DFT results

r2SCAN meta-GGA gives Ba₃MgTa₂S₉ [P-3m1, trigonal] a cell volume of 355.7 Å³ and a number of atoms in the cell of 15. r2SCAN meta-GGA gives HgV₂O₆ (mercury(II) metavanadate) [C2, monoclinic] a unit cell volume of 403.4 Å³ and a number of formula units Z of 2. AM05 predicts that CuAlSnTe4 [I-4] has a cell volume V of 432.8 Å³ and a number of formula units Z of 2. r2SCAN+D4 predicts that Ge₂Si₅As [P-3m1, trigonal] has a conventional cell volume (16 atoms) of 340.2 Å³. r2SCAN+rVV10 predicts that Fr2BePo2 [Ibam] has a conventional cell volume (Z = 4) of 870.8 Å³. PET-OMAD-S (machine-learned potential) predicts that Li2TlGaSe2Te2 [P1] has a unit cell volume (Z = 2) of 444.4 Å³. r2SCAN meta-GGA predicts that Sc₃N₂ [C2/m, monoclinic] has a unit cell volume of 279.8 Å³, a number of formula units Z of 4 and a volume per atom of 13.99 Å³. DFT (PBEsol) gives InPF₆ [R-3, rhombohedral] a unit cell volume (hexagonal axes, 24 atoms) of 350.6 Å³.